Computed values

When Fe2SeS (space group P4mm, no. 99) is calculated with r2SCAN+rVV10 and HSE06, the strongest infrared line is 247 cm-1, the strongest infrared line's intensity is 70.4 km/mol, the total infrared intensity is 160 km/mol and the highest polar longitudinal frequency is 337 cm-1.

When K2Se2O7 (space group C2/c, no. 15) is calculated with r2SCAN meta-GGA, the strongest infrared line is 929 cm-1, the strongest infrared line's intensity is 711 km/mol, the total infrared intensity is 3424 km/mol and the highest polar longitudinal frequency is 992 cm-1.

We ran r2SCAN meta-GGA on NdZnSbO (space group P4/nmm, no. 129) and found that its strongest infrared line is 322 cm-1, its strongest infrared line's intensity is 1588 km/mol, its total infrared intensity is 3317 km/mol and its highest polar longitudinal frequency is 506 cm-1.

We ran r2SCAN+U and HSE06 on Na2NiCrF7 (space group Imma) and found that its strongest infrared line is 548 cm-1, its strongest infrared line's intensity is 525 km/mol, its total infrared intensity is 2516 km/mol and its highest polar longitudinal frequency is 646 cm-1.

We ran r2SCAN+rVV10 and HSE06 on C16H12MnN2O4 (space group P-1) and found that its strongest infrared line is 1551 cm-1, its strongest infrared line's intensity is 2606 km/mol, its total infrared intensity is 7356 km/mol and its highest polar longitudinal frequency is 3201 cm-1.

When TiTa2O6 (space group P4_2/mnm, no. 136) is calculated with r2SCAN+U and HSE06, the strongest infrared line is 588 cm-1, the strongest infrared line's intensity is 3770 km/mol, the total infrared intensity is 14421 km/mol and the highest polar longitudinal frequency is 805 cm-1.

We ran r2SCAN+rVV10 and r2SCAN on In4As3P (space group Pmm2, no. 25) and found that its strongest infrared line is 217 cm-1, its strongest infrared line's intensity is 357 km/mol, its total infrared intensity is 2185 km/mol and its highest polar longitudinal frequency is 323 cm-1.

When LiBaAs (space group P-6m2, no. 187) is calculated with r2SCAN+rVV10 and r2SCAN, the strongest infrared line is 360 cm-1, the strongest infrared line's intensity is 377 km/mol, the total infrared intensity is 850 km/mol and the highest polar longitudinal frequency is 383 cm-1.

When CuRuTeO6 (space group C2/c) is calculated with PBEsol+U, the strongest infrared line is 497 cm-1, the strongest infrared line's intensity is 2038 km/mol, the total infrared intensity is 6697 km/mol and the highest polar longitudinal frequency is 684 cm-1.

Measurements on CsF (Fm-3m) find a zone-centre LO phonon of 245 cm⁻¹ (rock salt). We ran r2SCAN meta-GGA on rocksalt cesium fluoride and found that its strongest infrared line is 124 cm-1, its strongest infrared line's intensity is 302 km/mol, its total infrared intensity is 302 km/mol and its highest polar longitudinal frequency is 238 cm-1.

We ran r2SCAN+U and HSE06 on NaTiP2O7 (sodium titanium pyrophosphate) (space group P2_1/c, no. 14) and found that its strongest infrared line is 1092 cm-1, its strongest infrared line's intensity is 2082 km/mol, its total infrared intensity is 9365 km/mol and its highest polar longitudinal frequency is 1268 cm-1.

We ran r2SCAN meta-GGA on Ca4Ta6O19 (space group I23, no. 197) and found that its strongest infrared line is 268 cm-1, its strongest infrared line's intensity is 7352 km/mol, its total infrared intensity is 37506 km/mol and its highest polar longitudinal frequency is 818 cm-1.

When Sr2NI (strontium nitride iodide) (space group R-3m, no. 166) is calculated with r2SCAN+rVV10 and r2SCAN, the strongest infrared line is 235 cm-1, the strongest infrared line's intensity is 1866 km/mol, the total infrared intensity is 2489 km/mol and the highest polar longitudinal frequency is 422 cm-1.

We ran r2SCAN meta-GGA on Cu2Al2SeS3 (space group C2, no. 5) and found that its strongest infrared line is 437 cm-1, its strongest infrared line's intensity is 746 km/mol, its total infrared intensity is 2541 km/mol and its highest polar longitudinal frequency is 484 cm-1.

We ran r2SCAN+rVV10 and r2SCAN on Mg2SnSiAs4 (space group I-4, no. 82) and found that its strongest infrared line is 384 cm-1, its strongest infrared line's intensity is 636 km/mol, its total infrared intensity is 2293 km/mol and its highest polar longitudinal frequency is 397 cm-1.

We ran r2SCAN meta-GGA on GeO2 (space group C2) and found that its strongest infrared line is 872 cm-1, its strongest infrared line's intensity is 377 km/mol, its total infrared intensity is 1782 km/mol and its highest polar longitudinal frequency is 983 cm-1.

We ran r2SCAN meta-GGA on Ba3In4O9 (space group R32, no. 155) and found that its strongest infrared line is 289 cm-1, its strongest infrared line's intensity is 2857 km/mol, its total infrared intensity is 11084 km/mol and its highest polar longitudinal frequency is 678 cm-1.

When Ca3Co(SeO3)4 (space group I4_1/a, no. 88) is calculated with r2SCAN+U and HSE06, the strongest infrared line is 684 cm-1, the strongest infrared line's intensity is 2484 km/mol, the total infrared intensity is 9296 km/mol and the highest polar longitudinal frequency is 852 cm-1.

We ran r2SCAN+rVV10 and r2SCAN on K2SiP2 (space group Ibam) and found that its strongest infrared line is 415 cm-1, its strongest infrared line's intensity is 1203 km/mol, its total infrared intensity is 1824 km/mol and its highest polar longitudinal frequency is 496 cm-1.

When NaYSe2 (space group R-3m, no. 166) is calculated with r2SCAN+rVV10 and r2SCAN, the strongest infrared line is 156 cm-1, the strongest infrared line's intensity is 797 km/mol, the total infrared intensity is 1052 km/mol and the highest polar longitudinal frequency is 244 cm-1.

When Al4Cr2O9 (space group P-3c1, no. 165) is calculated with r2SCAN+U and HSE06, the strongest infrared line is 556 cm-1, the strongest infrared line's intensity is 4511 km/mol, the total infrared intensity is 12699 km/mol and the highest polar longitudinal frequency is 848 cm-1.

When α-strontium metatantalate is calculated with r2SCAN meta-GGA, the strongest infrared line is 553 cm-1, the strongest infrared line's intensity is 1816 km/mol, the total infrared intensity is 13594 km/mol and the highest polar longitudinal frequency is 900 cm-1.

We ran r2SCAN+rVV10 and PBEsol on BaGdCuTe3 (space group Cmcm, no. 63) and found that its strongest infrared line is 114 cm-1, its strongest infrared line's intensity is 245 km/mol, its total infrared intensity is 925 km/mol and its highest polar longitudinal frequency is 170 cm-1.

We ran r2SCAN meta-GGA on Ca4Al6CrO16 (space group I-4, no. 82) and found that its strongest infrared line is 850 cm-1, its strongest infrared line's intensity is 3273 km/mol, its total infrared intensity is 16385 km/mol and its highest polar longitudinal frequency is 986 cm-1.